{"formula": "FeCu₃O₄", "sg": "Ibam, orthorhombic", "xc": "DFT (r2SCAN)", "volume [Å^3/atom]": 10.8}
{"formula": "Ti₂CuRu", "sg": "P4/mmm, tetragonal", "xc": "PW91", "softest optical mode frequency at q = 0 (negative if unstable) [cm⁻¹]": 135.5}
{"formula": "CdOHBr", "sg": "C2/m, monoclinic", "xc": "DFT (r2SCAN)", "electronic dielectric permittivity ε_el (r2SCAN meta-GGA)": 3.61}
{"formula": "BiGaNi₂Hf₂", "sg": "P4̄m2, tetragonal", "case": "no spin", "xc": "DFT (r2SCAN)", "density ρ [g/cm^3]": 11.42, "atomisation energy per atom [eV/atom]": 5.03}